DFT results

r²SCAN gives monoclinic Sn4Ga2Ba3 (C2/m, no. 12) a single-crystal elastic constant C46 of 2.0 GPa.
r2SCAN+rVV10 predicts that monoclinic Sc2K2TeS6 (C2/m, no. 12) has a single-crystal elastic constant C11 of 98.4 GPa, a single-crystal elastic constant C12 of 25.7 GPa, a single-crystal elastic constant C13 of 19.3 GPa, a single-crystal elastic constant C22 of 102 GPa, a single-crystal elastic constant C23 of 20.0 GPa and a single-crystal elastic constant C33 of 60.6 GPa.
r2SCAN+U predicts that triclinic Ni2CoV3P6O24 (P1, no. 1) has a single-crystal elastic constant C45 of -5.3 GPa, a single-crystal elastic constant C46 of 0.0 GPa and a single-crystal elastic constant C56 of 4.5 GPa.
r²SCAN gives rhombohedral titanium niobium phosphate (R3c, no. 161) a single-crystal elastic constant C11 of 236 GPa, a single-crystal elastic constant C12 of 114 GPa, a single-crystal elastic constant C13 of 84.5 GPa, a single-crystal elastic constant C33 of 74.4 GPa, a single-crystal elastic constant C44 of 48.6 GPa and a single-crystal elastic constant C14 of -10.3 GPa.
r²SCAN gives monoclinic ZnSc6P2Se3 (C2/m, no. 12) a single-crystal elastic constant C46 of -13.7 GPa.
r²SCAN gives orthorhombic Mo5Ta (Cmmm, no. 65) a single-crystal elastic constant C11 of 415 GPa, a single-crystal elastic constant C12 of 214 GPa, a single-crystal elastic constant C13 of 156 GPa, a single-crystal elastic constant C22 of 421 GPa, a single-crystal elastic constant C23 of 154 GPa and a single-crystal elastic constant C33 of 478 GPa.
r²SCAN gives ZnGaAlS4 (I-4) a single-crystal elastic constant C16 of 1.2 GPa.
r²SCAN gives CaLaAg4 (Imm2) a single-crystal elastic constant C11 of 93.8 GPa, a single-crystal elastic constant C12 of 39.3 GPa, a single-crystal elastic constant C13 of 69.8 GPa, a single-crystal elastic constant C22 of 74.3 GPa, a single-crystal elastic constant C23 of 39.6 GPa and a single-crystal elastic constant C33 of 91.3 GPa.
r2SCAN+rVV10 predicts that rhombohedral Ba3SeF3 (R-3, no. 148) has a single-crystal elastic constant C11 of 67.5 GPa, a single-crystal elastic constant C12 of 27.2 GPa, a single-crystal elastic constant C13 of 28.0 GPa, a single-crystal elastic constant C33 of 71.5 GPa, a single-crystal elastic constant C44 of 23.0 GPa and a single-crystal elastic constant C14 of 0.1 GPa.
r2SCAN+rVV10 gives C14H14CoN2O8 (P-1) a single-crystal elastic constant C45 of -8.6 GPa, a single-crystal elastic constant C46 of 2.5 GPa and a single-crystal elastic constant C56 of -1.3 GPa.
r²SCAN predicts that orthorhombic Rh5Zr3 (Cmcm, no. 63) has a single-crystal elastic constant C11 of 256 GPa, a single-crystal elastic constant C12 of 174 GPa, a single-crystal elastic constant C13 of 145 GPa, a single-crystal elastic constant C22 of 231 GPa, a single-crystal elastic constant C23 of 181 GPa and a single-crystal elastic constant C33 of 278 GPa.
r²SCAN predicts that CsNdP4O12 (P21) has a single-crystal elastic constant C46 of 4.3 GPa.